Simulation summary

Cs2AgScCl6 in Fm-3m; DFT (PBEsol); unit-cell volume (Z = 4): 1099 Å³
ordered SrCaMgAs1.5P0.5 in Cm, No. 8; DFT (PBEsol); unit-cell volume: 507.2 Å³; number of atoms in the cell: 20; volume per atom: 25.36 Å³
ZnSnO3 in C2/m; DFT (PBEsol); unit-cell volume (20 atoms): 255.7 Å³
Ti4MgSiC2 in P-6m2; DFT (r2SCAN); unit-cell volume: 113.1 Å³; number of atoms in the cell: 8
TiTaGaC in P-3m1, No. 164; OFR2; unit-cell volume (8 atoms): 110.1 Å³
CuMnO2(OH)2 in Cm; r2SCAN+rVV10; unit-cell volume (Z = 2): 140.0 Å³
LiAlO2 in I-42d; DFT (PBEsol); unit-cell volume (Z = 4): 162.2 Å³
PbSn3Se4 in Cmmm, No. 65; vdW-DF3-opt2; unit-cell volume: 442.5 Å³; number of atoms in the cell: 16
TiAgCuRu in P4mm, No. 99; DFT (PBEsol); unit-cell volume: 57.11 Å³; number of atoms in the cell: 4
vacancy-ordered double perovskite Rb2SnCl6 in Fm-3m; PET-OMat-S+D3(BJ) (machine-learned potential); unit-cell volume: 1047 Å³; number of atoms in the cell: 36
SrInGaS4 in I222, No. 23; PBEsol+D3(BJ); unit-cell volume: 323.5 Å³; number of atoms in the cell: 14; volume per atom: 23.11 Å³
InBi in F-43m; WC; unit-cell volume: 308.0 Å³; number of formula units Z: 4
cadmium(II) selenide in R3m, No. 160; Stillinger-Weber (force field); unit-cell volume (hexagonal axes, 18 atoms): 498.3 Å³
strontium orthogermanate in Ama2, No. 40; rigid-ion Morse (force field); unit-cell volume: 454.4 Å³; number of atoms in the cell: 28
NaBiTe2 in I4_1/amd, No. 141; DFT (LDA); unit-cell volume: 493.0 Å³; number of atoms in the cell: 16
Ba4In6O13 in Iba2, No. 45; hybrid DFT (HSE06); unit-cell volume: 1447 Å³; number of formula units Z: 4
KLiSn4Cl10 in I422, No. 97; MACE-MPA-0 (machine-learned potential); unit-cell volume: 927.5 Å³; number of formula units Z: 2
Ta4SnAs5 in Cm, No. 8; r2SCAN+rVV10; unit-cell volume: 2928 Å³; number of atoms in the cell: 160
Ti3Cr2N5 in C2/m, No. 12; MACE-MPA-0 (machine-learned potential); unit-cell volume: 180.3 Å³; number of formula units Z: 2
Li2GeSe3 in Imm2, No. 44; PBEsol+D3; unit-cell volume (Z = 2): 274.5 Å³
3R-molybdenum(IV) selenide; HSE06+D3; unit-cell volume (hexagonal axes): 181.2 Å³; number of formula units Z: 3; volume per atom: 20.13 Å³
ordered K2PbSTe0.5Se0.5 in Pm, No. 6; DFT (r2SCAN); unit-cell volume (10 atoms): 379.9 Å³
Mg3Ga2Se6 in R3; DFT (r2SCAN); unit-cell volume (hexagonal axes, Z = 3): 875.8 Å³
Ca2LaZn4 in Immm, No. 71; DFT (r2SCAN); unit-cell volume: 347.6 Å³; number of formula units Z: 2